Simulation summary

At the r2SCAN with HSE06 band edges level, a holmium dopant on a barium site (Ho_{Ba}) in rhombohedral Ba7Zr(BO3)6 (R-3, no. 148) (3a site (0, 0, 0), most favorable growth conditions for the defect) (remark: further charges may be stable) shows a formation energy with Fermi level at valence band top (charge +1) of -3.74 eV.

According to r2SCAN with HSE06 band edges, a nitrogen dopant on an oxygen site (N_{O}) in rhombohedral Sr6CaHf(BO3)6 (R-3, no. 148) (18f site at (0.04, 0.16, 0.38), most favorable growth conditions for the defect) has a formation energy with Fermi level at valence band top (charge +1) of 1.87 eV, a formation energy with Fermi level at valence band top (charge 0) of 2.50 eV and a formation energy with Fermi level at valence band top (charge -1) of 4.86 eV.

According to r2SCAN with HSE06 band edges, a silicon vacancy (V_{Si}) in orthorhombic ZnSiAsP (I212121, no. 24) (under the most favorable growth conditions for the defect) (remark: further charges may be stable) has a formation energy with Fermi level at valence band top (charge +2) of 1.32 eV, a formation energy with Fermi level at valence band top (charge +1) of 1.65 eV, a formation energy with Fermi level at valence band top (charge 0) of 2.21 eV, a formation energy with Fermi level at valence band top (charge -1) of 3.92 eV, a formation energy with Fermi level at valence band top (charge -2) of 5.03 eV and a formation energy with Fermi level at valence band top (charge -3) of 6.53 eV.

According to r2SCAN+rVV10 with HSE06 band edges, a fluorine dopant on a selenium site (F_{Se}) in rhombohedral Sc3In3ZrSe8 (R-3m, no. 166) (Wyckoff position 6c at (0, 0, 0.23), growth conditions giving the defect its lowest formation energy) has a formation energy with Fermi level at valence band top (charge +1) of 1.08 eV and a formation energy with Fermi level at valence band top (charge 0) of 1.36 eV.

According to r2SCAN with HSE06 band edges, a native oxygen interstitial (O_{i}) in tetragonal Ag6SiO4(SeO4) (I41/amd, no. 141) (in equilibrium with the host's decomposition products) has a formation energy with Fermi level at valence band top (charge -2) of 4.07 eV.

According to r2SCAN with HSE06 band edges, a fluorine dopant on a carbon site (F_{C}) in monoclinic B4C (Cm, no. 8) (2a site (0.82, 0, 0.7), most favorable growth conditions for the defect) (remark: further charges may be stable) has a formation energy with Fermi level at valence band top (charge +3) of 2.83 eV, a formation energy with Fermi level at valence band top (charge +2) of 3.10 eV, a formation energy with Fermi level at valence band top (charge +1) of 2.97 eV, a formation energy with Fermi level at valence band top (charge 0) of 4.83 eV and a formation energy with Fermi level at valence band top (charge -1) of 6.65 eV.

At the r2SCAN with HSE06 band edges level, a chlorine-on-oxygen antisite (Cl_{O}) in rhombohedral RbZn2(BO3)Cl2 (R32, no. 155) (under the most favorable growth conditions for the defect) shows a formation energy with Fermi level at valence band top (charge +1) of -1.17 eV, a formation energy with Fermi level at valence band top (charge 0) of 3.28 eV and a formation energy with Fermi level at valence band top (charge -1) of 6.57 eV.

At the r2SCAN with HSE06 band edges level, a native calcium interstitial (Ca_{i}) in rhombohedral Ca2Hf7O16 (R-3, no. 148) (under the most favorable growth conditions for the defect) shows a formation energy with Fermi level at valence band top (charge +2) of -4.01 eV and a formation energy with Fermi level at valence band top (charge 0) of 4.72 eV.